When Ce2Zn17 (R-3m) is calculated with r2SCAN meta-GGA, the net magnetic moment per formula unit is 0.00 μB. When Bi4MgO9 (P2/c) is calculated with r2SCAN meta-GGA, the net magnetic moment per formula unit is 0.00 μB. When CuSc2Te2F4 (Pmm2) is calculated with r2SCAN+rVV10, the net magnetic moment per formula unit is 0.00 μB. We ran r2SCAN meta-GGA on RhAg3Pd2 (P4/mmm) (remark: another spin order may be lower) and found that its net magnetic moment per formula unit is 1.00 μB. When V3CAs (Cmcm) is calculated with DFT (PBE), the net magnetic moment per formula unit is 0.00 μB. We ran r2SCAN+rVV10 on Cs3Al11O18 (P-3m1) and found that its net magnetic moment per formula unit is 0.00 μB. When K2FeVO5 (C2) is calculated with r2SCAN+U, the net magnetic moment per formula unit is 0.00 μB. When Zr5Al2C3 (R-3m) is calculated with r2SCAN meta-GGA, the net magnetic moment per formula unit is 0.00 μB. When TiVO3 (R3c) is calculated with r2SCAN+rVV10 (remark: not the ground state), the net magnetic moment per formula unit is 3.00 μB. When Rb2SeI2Br4 (I4/m) is calculated with r2SCAN+rVV10, the net magnetic moment per formula unit is 0.00 μB. We ran r2SCAN+rVV10 on GdCl3 (Cmcm) and found that its net magnetic moment per formula unit is 7.0 μB. When InSnS2 (P4/mmm) is calculated with r2SCAN meta-GGA, the net magnetic moment per formula unit is 0.00 μB. We ran DFT (PBEsol) on B11 TiAg and found that its net magnetic moment per formula unit is 0.00 μB. When HgCd2S3 (Cc) is calculated with r2SCAN+rVV10, the net magnetic moment per formula unit is 0.00 μB. We ran TM on TmVO4 (I41/a) (remark: other calculations of this phase find no net moment) and found that its net magnetic moment per formula unit is 2.00 μB. When Sr2Nb2O5 (I4/mmm) is calculated with r2SCAN meta-GGA, the net magnetic moment per formula unit is 0.00 μB.